LDA run on CdMgSSe (space group No. 156) finished: unit cell volume = 100.2 Å³, number of atoms in the cell = 4
r2SCAN+rVV10 run on Ta3Ir3Bi2 intermetallic (space group No. 160) finished: unit cell volume (hexagonal axes) = 482.9 Å³, number of formula units Z = 3
PET-OMAD-S (machine-learned potential) run on In2B4NSb5 (space group P3m1) finished: unit cell volume (12 atoms) = 237.7 Å³, volume per atom = 19.81 Å³
r2SCAN+U run on Be2WMoO8 (space group P3221) finished: unit cell volume = 516.2 Å³, number of formula units Z = 3
r2SCAN run on GdNi2P2 (space group I4/mmm) finished: unit cell volume = 141.2 Å³, number of atoms in the cell = 10, volume per atom = 14.12 Å³
r2SCAN run on NaYCdF6 (space group P3) finished: unit cell volume = 107.8 Å³, number of formula units Z = 1
PBE run on PbSSnTe (space group No. 59) finished: unit cell volume (Z = 2) = 239.0 Å³
r2SCAN run on MgNbRu2 intermetallic (space group No. 123) finished: unit cell volume (4 atoms) = 60.36 Å³
r2SCAN+rVV10 run on ZrMoAl6 intermetallic (space group No. 123) finished: unit cell volume = 127.6 Å³, number of formula units Z = 1
r2SCAN run on ClHPb (space group No. 129) finished: unit cell volume (Z = 2) = 115.8 Å³
PBEsol run on Mn3PO7 (space group R3m) finished: unit cell volume (hexagonal axes, Z = 3) = 378.7 Å³
GFN1-xTB (tight binding) run on In2GaAlN4 (space group P21) finished: unit cell volume (16 atoms) = 236.4 Å³
r2SCAN run on AsNb3P2 (space group No. 8) finished: unit cell volume (24 atoms) = 395.2 Å³
PBEsol run on C3Hf2N4Zr5 (space group No. 160) finished: unit cell volume (hexagonal axes, 42 atoms) = 507.7 Å³
PET-OMat-S (machine-learned potential) run on CrNi4 intermetallic (space group No. 87) finished: unit cell volume = 107.9 Å³, number of formula units Z = 2
MACE-MPA-0 (machine-learned potential) run on Mg7CuO8 (magnesium copper oxide) (space group No. 166) finished: unit cell volume (hexagonal axes) = 464.1 Å³, number of formula units Z = 3
PBEsol run on Ge2Si4W3 (space group No. 12) finished: unit cell volume = 249.8 Å³, number of atoms in the cell = 18
SevenNet-l3i5+D3(BJ) (machine-learned potential) run on Al2O8PSb (space group No. 16) finished: unit cell volume (12 atoms) = 178.1 Å³
SevenNet-0 (machine-learned potential) run on AlNbO4 (space group P-421m) finished: unit cell volume (Z = 2) = 133.2 Å³
PBEsol run on spinel zinc cobaltite finished: unit cell volume (56 atoms) = 520.8 Å³
PBEsol run on MoPt2Zn intermetallic (space group No. 123) finished: unit cell volume (Z = 1) = 57.86 Å³, volume per atom = 14.46 Å³
r2SCAN+rVV10 run on EuMn2O8 (europium manganese oxide) (space group No. 164) finished: unit cell volume = 154.6 Å³, number of formula units Z = 1
r2SCAN+SOC run on Ga2NP (space group No. 160) finished: unit cell volume (hexagonal axes) = 373.9 Å³, number of formula units Z = 6, volume per atom = 15.58 Å³
r2SCAN+rVV10 run on ε-Cu3Sn (space group No. 63) finished: unit cell volume (80 atoms) = 1106 Å³
PBEsol run on SrCaNi4As4 (strontium calcium nickel arsenide) (space group No. 12) finished: unit cell volume = 331.7 Å³, number of formula units Z = 2
PBEsol run on Mg5SSeTe3 (space group No. 160) finished: unit cell volume (hexagonal axes) = 885.1 Å³, number of formula units Z = 3
PET-MAD-S 1.6+D3(BJ) (machine-learned potential) run on ZrPtSe4 (space group P2/m) finished: unit cell volume = 139.7 Å³, number of atoms in the cell = 6
PBEsol run on Si3Ge3N8 (space group Cc) finished: unit cell volume = 640.0 Å³, number of atoms in the cell = 56, volume per atom = 11.43 Å³
PBEsol run on arsenic dioxide (space group No. 136) finished: unit cell volume (Z = 2) = 65.80 Å³
PET-OMat-S (machine-learned potential) run on HfMnIrRh intermetallic (space group No. 216) finished: unit cell volume (16 atoms) = 253.8 Å³
vdW-DF3-opt1 run on CsRbY2Se4 (cesium rubidium yttrium selenide) (space group No. 187) finished: unit cell volume (8 atoms) = 243.1 Å³
SCAN run on A15 triniobium germanide (space group No. 223) finished: unit cell volume = 135.1 Å³, number of formula units Z = 2